[r2SCAN] orthorhombic YZr5Ru6 (Cmmm, orthorhombic): partial DOS of Y 4d states at EF per eV and Y atom = 0.16, partial DOS of Zr 4d states at EF per eV and Zr atom = 0.20, partial DOS of Ru 4d states at EF per eV and Ru atom = 0.18
[r2SCAN] tetragonal Hf2TiPd9 (P4/mmm, tetragonal): partial DOS of Hf 5d states at EF per eV and Hf atom = 0.069, partial DOS of Ti 3d states at EF per eV and Ti atom = 1.11, partial DOS of Pd 4d states at EF per eV and Pd atom = 0.037
[r2SCAN] trigonal Nb3VSn2C2 (P3m1, trigonal): partial DOS of Nb 4d states at EF per eV and Nb atom = 0.65, partial DOS of V 3d states at EF per eV and V atom = 1.41, partial DOS of Sn 5s states at EF per eV and Sn atom = 0.043, partial DOS of Sn 5p states at EF per eV and Sn atom = 0.20, partial DOS of C 2p states at EF per eV and C atom = 0.096
[r2SCAN+rVV10] tetragonal La8Bi5Sb (I-4, tetragonal): partial DOS of La 5d states at EF per eV and La atom = 1.19, partial DOS of La 4f states at EF per eV and La atom = 0.092, partial DOS of Bi 6s states at EF per eV and Bi atom = 0.007, partial DOS of Bi 6p states at EF per eV and Bi atom = 0.093, partial DOS of Sb 5s states at EF per eV and Sb atom = 0.007, partial DOS of Sb 5p states at EF per eV and Sb atom = 0.087
[r2SCAN] rhombohedral Ni3AgZn4 (R-3m, rhombohedral): partial DOS of Ni 3d states at EF per eV and Ni atom = 0.67, partial DOS of Ag 4d states at EF per eV and Ag atom = 0.071, partial DOS of Zn 3d states at EF per eV and Zn atom = 0.010
[r2SCAN] tetragonal BaNiRhSb2 (I-4m2, tetragonal): partial DOS of Ba 5d states at EF per eV and Ba atom = 0.62, partial DOS of Ni 3d states at EF per eV and Ni atom = 0.96, partial DOS of Rh 4d states at EF per eV and Rh atom = 0.88, partial DOS of Sb 5s states at EF per eV and Sb atom = 0.047, partial DOS of Sb 5p states at EF per eV and Sb atom = 0.48
[r2SCAN+rVV10] monoclinic Y6SbTe3Se2 (C2/m, monoclinic): partial DOS of Y 4d states at EF per eV and Y atom = 0.73, partial DOS of Sb 5s states at EF per eV and Sb atom = 0.007, partial DOS of Sb 5p states at EF per eV and Sb atom = 0.089, partial DOS of Te 5s states at EF per eV and Te atom = 0.005, partial DOS of Te 5p states at EF per eV and Te atom = 0.080, partial DOS of Se 4p states at EF per eV and Se atom = 0.038
[r2SCAN] Y3Pt5Si (Imma): partial DOS of Y 4d states at EF per eV and Y atom = 0.53, partial DOS of Pt 5d states at EF per eV and Pt atom = 0.21, partial DOS of Si 3p states at EF per eV and Si atom = 0.38
[r2SCAN] orthorhombic SrMg2In3 (Cmcm, orthorhombic): partial DOS of Sr 4d states at EF per eV and Sr atom = 0.41, partial DOS of In 5s states at EF per eV and In atom = 0.049, partial DOS of In 5p states at EF per eV and In atom = 0.40
[r2SCAN] tetragonal Sc2FePt9 (P4/mmm, tetragonal): partial DOS of Sc 3d states at EF per eV and Sc atom = 0.16, partial DOS of Fe 3d states at EF per eV and Fe atom = 0.24, partial DOS of Pt 5d states at EF per eV and Pt atom = 0.67
[r2SCAN] monoclinic Au6Al2Sn (C2/m, monoclinic): partial DOS of Au 5d states at EF per eV and Au atom = 0.081, partial DOS of Al 3p states at EF per eV and Al atom = 0.35, partial DOS of Sn 5s states at EF per eV and Sn atom = 0.086, partial DOS of Sn 5p states at EF per eV and Sn atom = 0.49
[r2SCAN] rhombohedral MgPd2Zn2Ga2 (R-3m, rhombohedral): partial DOS of Pd 4d states at EF per eV and Pd atom = 0.12, partial DOS of Zn 3d states at EF per eV and Zn atom = 0.007, partial DOS of Ga 4s states at EF per eV and Ga atom = 0.075, partial DOS of Ga 4p states at EF per eV and Ga atom = 0.39
[r2SCAN] tetragonal Hf4Ni15Al (P4/mmm, tetragonal): partial DOS of Hf 5d states at EF per eV and Hf atom = 0.057, partial DOS of Ni 3d states at EF per eV and Ni atom = 0.26, partial DOS of Al 3p states at EF per eV and Al atom = 0.060
[r2SCAN] trigonal ordered Hf1.5Ti0.5CAs (P3m1, trigonal): partial DOS of Hf 5d states at EF per eV and Hf atom = 0.71, partial DOS of Ti 3d states at EF per eV and Ti atom = 1.19, partial DOS of C 2p states at EF per eV and C atom = 0.11, partial DOS of As 4s states at EF per eV and As atom = 0.012, partial DOS of As 4p states at EF per eV and As atom = 0.27
[r2SCAN] orthorhombic MnPd2Te2 (Ibam, orthorhombic): partial DOS of Mn 3d states at EF per eV and Mn atom = 0.27, partial DOS of Pd 4d states at EF per eV and Pd atom = 0.29, partial DOS of Te 5s states at EF per eV and Te atom = 0.024, partial DOS of Te 5p states at EF per eV and Te atom = 0.39
[r2SCAN] tetragonal Sr2Au3ZnSn4 (P-4m2, tetragonal): partial DOS of Sr 4d states at EF per eV and Sr atom = 0.26, partial DOS of Au 5d states at EF per eV and Au atom = 0.094, partial DOS of Zn 3d states at EF per eV and Zn atom = 0.010, partial DOS of Sn 5s states at EF per eV and Sn atom = 0.056, partial DOS of Sn 5p states at EF per eV and Sn atom = 0.44